First-principles data

Task: estimate the DFT (r2SCAN) result for BiSc2TeO8 [Cmmm, No. 65].
Answer: ΔE_hull 72 meV atom⁻¹, energy of cohesion 5.18 eV/atom, total density of states (TDOS) at EF 0.10 per eV per atom, γ_band 2.8 mJ/(mol K²), density ρ 6.08 g/cm³ and formation energy with SOC -2.184 eV/atom

Q: What does DFT (r2SCAN) give for barium lanthanum tantalum oxide (Ba4LaTa3O12) [Im-3m, No. 229]?
A: The ΔE_hull is 100 meV atom⁻¹, the energy of cohesion is 6.68 eV/atom, the total density of states (TDOS) at EF is 0.28 per eV per atom, the γ_band is 13.4 mJ/(mol K²), the density ρ is 7.84 g/cm³ and the formation energy with SOC is -3.179 eV/atom.

Task: estimate the DFT (r2SCAN) result for Sc4As3Se [Pm-3m].
Answer: ΔE_hull 8 meV atom⁻¹, energy of cohesion 5.10 eV/atom, total density of states (TDOS) at EF 0.24 per eV per atom, γ_band 4.48 mJ/(mol K²) and density ρ 4.92 g/cm³

Task: estimate the DFT (r2SCAN) result for TaNb6Al intermetallic [Cmmm, No. 65].
Answer: ΔE_hull 46 meV atom⁻¹, energy of cohesion 6.36 eV/atom, total density of states (TDOS) at EF 1.08 per eV per atom, γ_band 20.40 mJ/(mol K²), density ρ 8.97 g/cm³ and formation energy with SOC -0.088 eV/atom

Task: estimate the r2SCAN+rVV10 result for Na4Bi3MnSe8 [R-3m].
Answer: ΔE_hull 34 meV atom⁻¹, energy of cohesion 3.19 eV/atom, total density of states (TDOS) at EF 0.23 per eV per atom, γ_band 8.8 mJ/(mol K²), density ρ 5.78 g/cm³ and formation energy with SOC -0.805 eV/atom

Task: estimate the PBEsol+DMFT result for a (11-20)-oriented surface of barium tantalum rhodium oxide (BaTaRhO6) [P312, No. 149] (7.9 Å film).
Answer: electronic specific heat coefficient Cel/T 27.234 mJ/(mol K²)

Q: What does PET-OMAD-S (machine-learned potential) give for CuSiSbS [R3m]?
A: The 298.15 K entropy is 128.80 J/(mol K).

Q: What does DFT (r2SCAN) give for Pd4GeAs [Pnma, No. 62]?
A: The ΔE_hull is 0.0 meV atom⁻¹, the energy of cohesion is 4.32 eV/atom, the total density of states (TDOS) at EF is 0.33 per eV per atom, the γ_band is 4.68 mJ/(mol K²) and the density ρ is 10.34 g/cm³.